With r²SCAN, we obtain for pyrite-type rhodium dioxide (RhO2) an energy above hull of 56 meV/atom, a cohesive energy of 4.61 eV/atom, a states at Fermi level of 0.33 per eV per atom, an unenhanced Sommerfeld coefficient of 2.37 mJ/(mol K²) and a density of 7.89 g/cm³. When RhO2 (tetragonal, P42/mnm) is measured, the density is 7.2 g/cm³ (298 K).
Calculations on LaIrGe (space group I41md) with r²SCAN yield an energy above hull of 6 meV/atom, a cohesive energy of 5.92 eV/atom, a states at Fermi level of 0.38 per eV per atom, an unenhanced Sommerfeld coefficient of 2.70 mJ/(mol K²), a density of 9.85 g/cm³ and a formation energy with spin-orbit coupling of -0.930 eV/atom.
Calculations on MnFeAl₂ (space group Pmm2) with r²SCAN yield an energy above hull of 33 meV/atom, a cohesive energy of 4.03 eV/atom, a states at Fermi level of 0.45 per eV per atom, an unenhanced Sommerfeld coefficient of 4.24 mJ/(mol K²) and a density of 5.13 g/cm³.
With r²SCAN, we obtain for Hf4C2Te (space group R-3m) an energy above hull of 112 meV/atom, a cohesive energy of 6.93 eV/atom, a states at Fermi level of 0.49 per eV per atom, an unenhanced Sommerfeld coefficient of 8.05 mJ/(mol K²), a density of 11.95 g/cm³ and a formation energy with spin-orbit coupling of -0.790 eV/atom.
With r²SCAN, we obtain for La₅IrAg₂ (space group Pbam) an energy above hull of 26 meV/atom, a cohesive energy of 4.46 eV/atom, a states at Fermi level of 1.05 per eV per atom, an unenhanced Sommerfeld coefficient of 19.76 mJ/(mol K²), a density of 7.56 g/cm³ and a formation energy with spin-orbit coupling of -0.388 eV/atom.
With r2SCAN+rVV10, we obtain for VW₂Se₄S₂ (space group P3m1) an energy above hull of 52 meV/atom, a cohesive energy of 5.04 eV/atom, a states at Fermi level of 0.11 per eV per atom, an unenhanced Sommerfeld coefficient of 2.34 mJ/(mol K²), a density of 7.27 g/cm³ and a formation energy with spin-orbit coupling of -0.728 eV/atom.
With r²SCAN, we obtain for Ni₂AuIn (space group Fm-3m) an energy above hull of 64 meV/atom, a cohesive energy of 3.86 eV/atom, a states at Fermi level of 0.55 per eV per atom, an unenhanced Sommerfeld coefficient of 5.20 mJ/(mol K²), a density of 12.42 g/cm³ and a formation energy with spin-orbit coupling of -0.090 eV/atom.
Calculations on CeAgCd2 (space group Fm-3m) with r²SCAN yield an energy above hull of 65 meV/atom, a cohesive energy of 2.47 eV/atom, a states at Fermi level of 0.46 per eV per atom, an unenhanced Sommerfeld coefficient of 4.32 mJ/(mol K²) and a density of 8.40 g/cm³.
With r2SCAN+rVV10, we obtain for Tl2CeU2S6 (space group C2/m) an energy above hull of 80 meV/atom, a cohesive energy of 5.15 eV/atom, a states at Fermi level of 0.29 per eV per atom, an unenhanced Sommerfeld coefficient of 7.4 mJ/(mol K²), a density of 6.25 g/cm³ and a formation energy with spin-orbit coupling of -1.520 eV/atom.
With r²SCAN, we obtain for Sc₄MnAl₃ (space group Pmmm) an energy above hull of 33 meV/atom, a cohesive energy of 4.15 eV/atom, a states at Fermi level of 0.58 per eV per atom, an unenhanced Sommerfeld coefficient of 11.04 mJ/(mol K²) and a density of 3.39 g/cm³.
With r²SCAN, we obtain for Ti6ZnBi (space group Pm-3) an energy above hull of 41 meV/atom, a cohesive energy of 4.10 eV/atom, a states at Fermi level of 1.31 per eV per atom, an unenhanced Sommerfeld coefficient of 24.72 mJ/(mol K²), a density of 6.66 g/cm³ and a formation energy with spin-orbit coupling of -0.107 eV/atom.
With r²SCAN, we obtain for MgPd₃Ag (space group C2/c) an energy above hull of 28 meV/atom, a cohesive energy of 3.74 eV/atom, a states at Fermi level of 0.32 per eV per atom, an unenhanced Sommerfeld coefficient of 3.80 mJ/(mol K²) and a density of 9.59 g/cm³.
Calculations on CrFe2Pd6 (space group Fmmm) with r²SCAN yield an energy above hull of 0.0 meV/atom, a cohesive energy of 4.33 eV/atom, a states at Fermi level of 0.60 per eV per atom, an unenhanced Sommerfeld coefficient of 12.78 mJ/(mol K²) and a density of 10.32 g/cm³.
With r²SCAN, we obtain for PdPt₄Se₈ (space group R-3m) an energy above hull of 57 meV/atom, a cohesive energy of 4.00 eV/atom, a states at Fermi level of 0.16 per eV per atom, an unenhanced Sommerfeld coefficient of 4.9 mJ/(mol K²), a density of 8.62 g/cm³ and a formation energy with spin-orbit coupling of -0.372 eV/atom.
With r²SCAN, we obtain for MnPd2Ag (space group P4/mmm) an energy above hull of 35 meV/atom, a cohesive energy of 3.89 eV/atom, a states at Fermi level of 0.27 per eV per atom, an unenhanced Sommerfeld coefficient of 2.52 mJ/(mol K²) and a density of 10.09 g/cm³.
Calculations on Rh₃B₂ (space group Fdd2) with r²SCAN yield an energy above hull of 46 meV/atom, a cohesive energy of 6.07 eV/atom, a states at Fermi level of 0.47 per eV per atom, an unenhanced Sommerfeld coefficient of 5.55 mJ/(mol K²) and a density of 9.48 g/cm³.